tetragonal Fe3Co2Ni in P4/mmm, #123 / MACE-MPA-0 (machine-learned potential) / volume of the unit cell (6 atoms): 70.25 Å³ / volume per atom: 11.71 Å³
rhombohedral HfNbCN in R3m, #160 / GGA-PBEsol / volume of the unit cell (hexagonal axes, 24 atoms): 269.3 Å³
LaSbN2I2 in Pmm2 / PBE+D4 / volume of the unit cell: 165.1 Å³ / number of atoms in the cell: 6
orthorhombic Al5N4As in Imm2, #44 / SG4 / volume of the unit cell: 240.6 Å³ / number of formula units Z: 2 / volume per atom: 12.03 Å³
Sc3PbB in Pm-3m / r²SCAN / volume of the unit cell: 101.9 Å³ / number of formula units Z: 1
Mn5CoNi in R3m / PET-OMAD-S (machine-learned potential) / volume of the unit cell (hexagonal axes, 21 atoms): 215.6 Å³
triclinic Mg2AsP7 in P1, #1 / r²SCAN / volume of the unit cell: 200.9 Å³ / number of formula units Z: 1 / volume per atom: 20.09 Å³
PbHfO3 in I4/m / GGA-PBE / volume of the unit cell (Z = 8): 704.3 Å³ / volume per atom: 17.61 Å³
monoclinic La3MoO6 in C2, #5 / r²SCAN / volume of the unit cell (40 atoms): 667.2 Å³
CaPdAlSi2 in I-4m2 / GGA-PBEsol / volume of the unit cell: 172.1 Å³ / number of atoms in the cell: 10 / volume per atom: 17.21 Å³
herzenbergite (SnS) / BLYP / volume of the unit cell (Z = 4): 262.0 Å³
tetragonal CrNi9Ge2 in P4/mmm, #123 / r²SCAN / volume of the unit cell: 131.6 Å³ / number of atoms in the cell: 12
MgHg2Zn2S5 in R3m / PET-MAD-S 1.6 (machine-learned potential) / volume of the unit cell (hexagonal axes, 30 atoms): 681.8 Å³ / volume per atom: 22.73 Å³
tetragonal Zr2RhPd in P4/mmm, #123 / r²SCAN / volume of the unit cell (Z = 1): 72.40 Å³
tetragonal BaLa2NiO5 in P4/mbm, #127 / GGA-PBE / volume of the unit cell: 272.7 Å³ / number of atoms in the cell: 18
rhombohedral NbW8Mo in R3m, #160 / r²SCAN / volume of the unit cell (hexagonal axes, Z = 3): 481.8 Å³
ZrTi3S8 in P1 / GGA-PBEsol / volume of the unit cell (12 atoms): 214.3 Å³
tetragonal Y4Pd4InBi in P4/m, #83 / PET-OMAD-S (machine-learned potential) / volume of the unit cell (Z = 1): 216.6 Å³ / volume per atom: 21.66 Å³
wurtzite MgTe / PBE+D3(BJ) / volume of the unit cell: 131.8 Å³ / number of atoms in the cell: 4 / volume per atom: 32.95 Å³
Pd3P in Pnma / r²SCAN / volume of the unit cell: 234.6 Å³ / number of atoms in the cell: 16
Mg2SbS2 in P63/mmc / PBE+D3(BJ) / volume of the unit cell: 229.9 Å³ / number of atoms in the cell: 10 / volume per atom: 22.99 Å³
trigonal LiScMo3O8 in P3m1, #156 / r2SCAN+U / volume of the unit cell (13 atoms): 140.8 Å³
Hg5ZnSe2Te4 in P3m1 / Stillinger-Weber (force field) / volume of the unit cell: 370.3 Å³ / number of atoms in the cell: 12
tetragonal ZrSb2 in I4/mcm, #140 / r²SCAN / volume of the unit cell (12 atoms): 293.3 Å³
tetragonal Ga2Al3N5 in I4/mmm, #139 / PET-OMAD-S (machine-learned potential) / volume of the unit cell: 175.1 Å³ / number of atoms in the cell: 20
YB3O6 in Ibam / r²SCAN / volume of the unit cell: 391.6 Å³ / number of atoms in the cell: 40 / volume per atom: 9.790 Å³
tetragonal Ir5Ni in P4/mmm, #123 / AM05 / volume of the unit cell: 80.37 Å³ / number of formula units Z: 1
monoclinic Ca2ZnRu2 in C2/m, #12 / GGA-PBEsol / volume of the unit cell: 201.0 Å³ / number of formula units Z: 2 / volume per atom: 20.10 Å³
orthorhombic Sr2BiInSe5 in Cmc2_1, #36 / r2SCAN+rVV10 / volume of the unit cell: 1011 Å³ / number of atoms in the cell: 36
trigonal Mo2SSeTe2 in P3m1, #156 / DFT-LDA / volume of the unit cell: 124.3 Å³ / number of atoms in the cell: 6 / volume per atom: 20.72 Å³
V5Si3 in I4/mcm / GGA-PBE / volume of the unit cell: 417.3 Å³ / number of atoms in the cell: 32
triclinic Cs8Rb2Hf5O2F30 in P-1, #2 / r2SCAN+rVV10 / volume of the unit cell (Z = 1): 847.9 Å³